{"compound": "orthorhombic RuPtO4 (ruthenium platinum oxide)", "space_group": "Cmmm", "system": "-1.2% biaxial strain parallel to (001)", "method": "SevenNet-0 (machine-learned potential)", "lowest zone-centre optic mode frequency (negative when imaginary) [cm^-1]": 108.2}
{"compound": "hexagonal AlNaSbH", "space_group": "P63mc", "system": "at the lattice parameters of NaAlAsH", "method": "HSE06 hybrid DFT", "lowest zone-centre optic mode frequency (negative when imaginary) [cm^-1]": 57.95}
{"compound": "tetragonal Nb-Pd compound NbPd4", "space_group": "I4/m", "method": "vdW-DF2", "lowest zone-centre optic mode frequency (negative when imaginary) [cm^-1]": 107.2}
{"compound": "tau-MnAl", "space_group": "P4/mmm", "method": "SevenNet-l3i5 (machine-learned potential)", "lowest zone-centre optic mode frequency (negative when imaginary) [cm^-1]": 269.9}
{"compound": "orthorhombic Mo-Ta-W compound MoTaW4", "space_group": "Cmmm", "method": "DFT (PBEsol)", "lowest zone-centre optic mode frequency (negative when imaginary) [cm^-1]": 148.5, "electron-phonon coupling strength λ": 0.217, "electron MFP at room temperature [nm]": 21.52}
{"compound": "orthorhombic TiNbC2 (titanium niobium carbide)", "space_group": "Pmm2", "system": "at the lattice parameters of WNbC2", "method": "HSE06 hybrid DFT", "lowest zone-centre optic mode frequency (negative when imaginary) [cm^-1]": -89.05}
{"compound": "tetragonal Mg5ZnO6 (magnesium zinc oxide)", "space_group": "P4/mmm", "system": "under 4.5 GPa", "method": "DFT (PBEsol)", "lowest zone-centre optic mode frequency (negative when imaginary) [cm^-1]": 120.8, "orientation-averaged phonon thermal conductivity at room temperature [W/mK]": 26.09, "basal-plane (⊥ c) lattice thermal conductivity at room temperature [W/mK]": 30.56, "lattice contribution to the c-axis thermal conductivity at room temperature [W/mK]": 17.15, "orientation-averaged phonon thermal conductivity at room temperature for isotopically pure material [W/mK]": 27.76}
{"compound": "rhombohedral Ga7P3AsSb3", "space_group": "R3m", "method": "PET-MAD-S 1.6+D3(BJ) (machine-learned potential)", "lowest zone-centre optic mode frequency (negative when imaginary) [cm^-1]": 32.15, "orientation-averaged phonon thermal conductivity at room temperature [W/mK]": 16.82, "basal-plane (⊥ c) lattice thermal conductivity at room temperature [W/mK]": 19.35, "lattice contribution to the c-axis thermal conductivity at room temperature [W/mK]": 11.75, "orientation-averaged phonon thermal conductivity at room temperature for isotopically pure material [W/mK]": 17.16}
{"compound": "tetragonal Sn4C5 (tin carbide)", "space_group": "I4/m", "method": "r2SCAN meta-GGA", "lowest zone-centre optic mode frequency (negative when imaginary) [cm^-1]": 109.1}
{"compound": "orthorhombic CoB (cobalt boride)", "space_group": "Cmcm", "system": "+1.12% shear deformation between [010] and [100]", "method": "MACE-MPA-0 (machine-learned potential)", "lowest zone-centre optic mode frequency (negative when imaginary) [cm^-1]": 195.2}
{"compound": "YMoC2", "space_group": "P63/mmc", "method": "PET-MAD-S 1.6 (machine-learned potential)", "lowest zone-centre optic mode frequency (negative when imaginary) [cm^-1]": 123.9}
{"compound": "hexagonal Sr-Pd-Au compound SrPd3Au2", "space_group": "P6/mmm", "method": "PET-OMat-S (machine-learned potential)", "lowest zone-centre optic mode frequency (negative when imaginary) [cm^-1]": 39.13}